First-principles data

r²SCAN run on Hf4Zn3In in Pmmm finished: energy above the convex hull = 65 meV per atom, cohesive energy of the solid = 4.22 eV per atom, total density of states (TDOS) at EF = 0.65 per eV per atom, unrenormalised electronic heat capacity coefficient = 12.32 mJ/(mol K²), theoretical density = 11.39 g/cm3, ΔHf (incl. SOC) = -0.186 eV per atom
r2SCAN+rVV10 run on BiAs3 in Pmm2 finished: energy above the convex hull = 78 meV per atom, cohesive energy of the solid = 2.88 eV per atom, total density of states (TDOS) at EF = 0.09 per eV per atom, unrenormalised electronic heat capacity coefficient = 0.80 mJ/(mol K²), theoretical density = 7.14 g/cm3, ΔHf (incl. SOC) = 0.087 eV per atom
r²SCAN run on Sc2AgGa2 in C2/m finished: energy above the convex hull = 30 meV per atom, cohesive energy of the solid = 3.85 eV per atom, total density of states (TDOS) at EF = 0.51 per eV per atom, unrenormalised electronic heat capacity coefficient = 6.00 mJ/(mol K²), theoretical density = 5.84 g/cm3
r²SCAN run on Sc3TiPt12 in P4/mmm finished: energy above the convex hull = 0.0 meV per atom, cohesive energy of the solid = 6.39 eV per atom, total density of states (TDOS) at EF = 0.59 per eV per atom, unrenormalised electronic heat capacity coefficient = 22.2 mJ/(mol K²), theoretical density = 16.84 g/cm3, ΔHf (incl. SOC) = -1.053 eV per atom
r²SCAN run on CaPdGa2Al in Imm2 finished: energy above the convex hull = 91 meV per atom, cohesive energy of the solid = 3.73 eV per atom, total density of states (TDOS) at EF = 0.37 per eV per atom, unrenormalised electronic heat capacity coefficient = 4.35 mJ/(mol K²), theoretical density = 5.43 g/cm3
r²SCAN run on Hf3Ni2Cu3 in P-62m finished: energy above the convex hull = 61 meV per atom, cohesive energy of the solid = 5.28 eV per atom, total density of states (TDOS) at EF = 0.57 per eV per atom, unrenormalised electronic heat capacity coefficient = 10.72 mJ/(mol K²), theoretical density = 11.41 g/cm3, ΔHf (incl. SOC) = -0.281 eV per atom
r²SCAN run on SrFeCoP2 in I-4m2 finished: energy above the convex hull = 15 meV per atom, cohesive energy of the solid = 4.39 eV per atom, total density of states (TDOS) at EF = 0.36 per eV per atom, unrenormalised electronic heat capacity coefficient = 4.25 mJ/(mol K²), theoretical density = 5.38 g/cm3
r²SCAN run on Tb3Rh3Ga8 in Immm finished: energy above the convex hull = 40 meV per atom, total density of states (TDOS) at EF = 0.51 per eV per atom, unrenormalised electronic heat capacity coefficient = 16.9 mJ/(mol K²), theoretical density = 8.93 g/cm3
r²SCAN run on Ti4CuZn3 in P4/mmm finished: energy above the convex hull = 20 meV per atom, cohesive energy of the solid = 3.59 eV per atom, total density of states (TDOS) at EF = 0.55 per eV per atom, unrenormalised electronic heat capacity coefficient = 10.32 mJ/(mol K²), theoretical density = 6.21 g/cm3
r²SCAN run on TlAg2RuF8 in P2/m finished: energy above the convex hull = 77 meV per atom, cohesive energy of the solid = 3.46 eV per atom, total density of states (TDOS) at EF = 0.21 per eV per atom, unrenormalised electronic heat capacity coefficient = 6.0 mJ/(mol K²), theoretical density = 6.04 g/cm3, ΔHf (incl. SOC) = -1.684 eV per atom
r²SCAN run on TaMn4Ir in F-43m finished: energy above the convex hull = 174 meV per atom, cohesive energy of the solid = 4.78 eV per atom, total density of states (TDOS) at EF = 0.60 per eV per atom, unrenormalised electronic heat capacity coefficient = 8.52 mJ/(mol K²), theoretical density = 12.1 g/cm3, ΔHf (incl. SOC) = -0.117 eV per atom
r²SCAN run on Ti2IrN in R-3m finished: energy above the convex hull = 111 meV per atom, cohesive energy of the solid = 6.66 eV per atom, total density of states (TDOS) at EF = 0.71 per eV per atom, unrenormalised electronic heat capacity coefficient = 6.68 mJ/(mol K²), theoretical density = 10.17 g/cm3, ΔHf (incl. SOC) = -1.337 eV per atom